DFT results

At the DFT (PBEsol) level, the (30-31) surface of Li2BaPb3 in P6/mmm shows a surface energy of 0.5 J/m². At the r²SCAN+rVV10 level, AuCs2HI6 in I4/mmm shows an energy above hull of 6 meV/atom, a cohesive energy of 2.43 eV/atom, a density of 5.18 g/cm³ and a formation energy with spin-orbit coupling of -0.777 eV/atom. At the r2SCAN meta-GGA level, Al3CuHfSc in P-3m1 shows a formation energy of -0.5 eV per atom. At the r2SCAN meta-GGA level, CaGeZn in Pnma shows a colour CIELAB (L*) of 78, a colour CIELAB (a*) of -2, a colour CIELAB (b*) of -5 and a colour CIELAB (C*) of 5. At the r2SCAN meta-GGA level, AlB2Cr2 in P4/mbm shows a volume of 9 Å³ per atom. According to r2SCAN meta-GGA, Al12CuY4 in Im-3m has a volume of 19 Å³ per atom. According to r2SCAN meta-GGA, LaRh2Zn3 in P6/mmm has a resistivity times mean free path along worst axis of 17.1 ×10⁻¹⁶ Ω m². At the EV93 level, Al2GeS in I-42d shows a hole mass (harmonic mean over directions) of 0.595 m_e. At the HSE06 hybrid DFT level, Ca2O12Se2SiTi in C2 shows a volume of 11 Å³ per atom. According to HSE06 hybrid DFT, Bi2O6Sr in P-31m has a lattice thermal conductivity along a at 300 K by the Boltzmann equation in HSE06 of 7.70 W/(m K), a lattice thermal conductivity along b at 300 K by the Boltzmann equation in HSE06 of 7.70 W/(m K), a lattice thermal conductivity along c at 300 K by the Boltzmann equation in HSE06 of 3.51 W/(m K), a free path beyond which half of the heat is carried at 300 K by the Boltzmann equation in HSE06 of 44.3 nm, a mean lattice thermal conductivity with one isotope of each element at 300 K by the Boltzmann equation in HSE06 of 6.31 W/(m K) and a share of the heat-carrying phonons' scattering that is by four-phonon collisions at 300 K by the Boltzmann equation in HSE06 of 5.4 %. At the r²SCAN+rVV10 level, CuMg3Cl8 in C2/m shows an electron density of states mass of 19 m_e, an effective density of conduction states at 300 K of 2.1e+21 per cm³, a distance to the next conduction band of its spin of 4.27 eV, a hole mass of 4.9 m_e, a hole mass within layers of 4.3 m_e and a hole density of states mass of 3.9 m_e. According to r²SCAN+U, Fe4KMnO8 in P21/c has a net magnetic moment of 0.0 μB per atom. At the r²SCAN+SOC level, As4Mg3Zn3 in Cm shows a valence spin splitting of 0.00 meV, a valence spin splitting coefficient α of 0.17 eV Å, a conduction spin splitting of 0.00 meV and a conduction spin splitting coefficient α of 0.06 eV Å. At the r²SCAN+rVV10 level, B2MgO6Zr in R-3 shows a volume of 10 Å³ per atom. At the HSE06 hybrid DFT level, interstitial N in amorphous HfO2 (mean over sites) (remark: this method failed its lab check; a learned potential made the glass) shows a transition level above valence band (-2/-3) of 2.60 eV, a transition level below conduction band (-2/-3) of 3.02 eV, a transition level above valence band (+1/-1) of 2.50 eV, a transition level below conduction band (+1/-1) of 3.12 eV, a transition level above valence band (-1/-3) of 3.04 eV and a transition level below conduction band (-1/-3) of 2.58 eV. According to r²SCAN+rVV10, O4Sn3 in P21/c (at 300 K) has a cubic forces at classical thermal displacements percent of harmonic of 16, a four phonon percent of heat carrying phonons scattering of 5 and a tunnelling percent of conductivity of 2. According to r²SCAN+rVV10, BiCa2K2Sb in P4mm has a computed band gap of 1.8 eV. According to HSE06+SOC, holes in ScZrTaO6 in P42nm has a Seebeck coefficient at 600 K (doping 1e+18 per cm³) of 664 μV/K, a Seebeck coefficient at 600 K (doping 1e+19 per cm³) of 466 μV/K, a Seebeck coefficient at 600 K (doping 1e+20 per cm³) of 271 μV/K and a Seebeck coefficient at 600 K (doping 1e+21 per cm³) of 103 μV/K. According to r2SCAN meta-GGA, AgInY3 in Cmcm has a mean Bader basin volume (Y) of 20.9 Å³, a mean Bader basin volume (Ag) of 32.2 Å³ and a mean Bader basin volume (In) of 37.9 Å³. According to r²SCAN+SOC, electrons in the conduction band of SeTeZn2 in Cm has a Seebeck coefficient at 900 K (doping 1e+18 per cm³) of -378 μV/K, a Seebeck coefficient at 900 K (doping 1e+19 per cm³) of -194 μV/K and a Seebeck coefficient at 900 K (doping 1e+20 per cm³) of -89 μV/K. At the r²SCAN+SOC level, holes in kesterite BeCu2Se4Sn (remark: The undoped crystal's own electrons and holes change the coefficient by 10 μV/K or more up to 10¹⁸ per cm³ at 600 K and up to 10¹⁹ at 900 K, and the second set's often at heavier doping and lower temperature too. Those values, of which some even have their sign reversed, hang on the gap, and on giving electrons and holes the same relaxation time. r2SCAN usually makes a gap too narrow. HSE06 gives these bands a gap of 1.12 eV) shows a highest power factor over relaxation time (300 K) of 15 ×10¹⁰ W/(m K² s), a highest power factor over relaxation time (600 K) of 44 ×10¹⁰ W/(m K² s) and a highest power factor over relaxation time (900 K) of 66 ×10¹⁰ W/(m K² s). According to r²SCAN+SOC, L12 ScAl3 in Pm-3m (remark: The undoped crystal's own electrons and holes change the coefficient by 10 μV/K or more up to 10²¹ per cm³ at 300 K, up to 10²¹ at 600 K and up to 10²¹ at 900 K, and the second set's often at heavier doping and lower temperature too. Those values hang on the overlap, and on giving electrons and holes the same relaxation time. r2SCAN can close a real gap. HSE06 gives these bands no gap) has a undoped Seebeck coefficient with scattering by density of states (300 K) of -3 μV/K, a undoped Seebeck coefficient with scattering by density of states (600 K) of -2 μV/K and a undoped Seebeck coefficient with scattering by density of states (900 K) of -1 μV/K. According to r²SCAN shifted to the HSE06 gap, Ir2NbSb2Sc in Pmn21 has a computed onset above band gap of 1.01 eV, an onset of direct absorption at 10 per μm of 2.36 eV, a direct absorption at 589 nm of 1.6 per μm and an efficiency of an ideal solar cell 0.5 μm thick by direct absorption of 10.2 %. At the r2SCAN meta-GGA level, AlCoFeGe in F-43m shows an elastic constant (C11) of 288 GPa, an elastic constant (C12) of 113 GPa and an elastic constant (C44) of 124 GPa. According to r2SCAN meta-GGA, BaO6Si2Sn in Cmcm (at 600 K) has a lattice thermal conductivity (a) of 2.1 W/(m K), a lattice thermal conductivity (b) of 1.2 W/(m K) and a lattice thermal conductivity (c) of 2.7 W/(m K). At the r2SCAN meta-GGA level, PdO2 in P42/mnm shows an interband ε2 (3 eV) of 9.9 and an interband ε2 (5 eV) of 10. According to DFT (PBEsol), BaCuPb2 in Cmcm has a volume of 29 Å³ per atom. At the r2SCAN meta-GGA level, a sheet of Ti2ZrMoTe8 shows a lattice constant a of 6.644 Å, a lattice constant b of 7.641 Å and a height between the outermost atoms of 3.509 Å. According to r2SCAN meta-GGA, B6HfTa2 in P6/mmm has a shear modulus of 225 GPa, a Young's modulus of 538 GPa, a Poisson ratio of 0.20, a density of 12 g/cm³, a hydrostatic bulk modulus of 295 GPa and a universal anisotropy index of 0.21. At the r2SCAN meta-GGA level, OZr3 in R-3c shows a net magnetic moment of 0.0 μB per atom. According to r2SCAN meta-GGA, BaSn2AsN in C2/c has a formation energy of -0.4 eV per atom. According to HSE06 hybrid DFT, CuNi2Zr2 in C2/c has a computed band gap of 0.0 eV.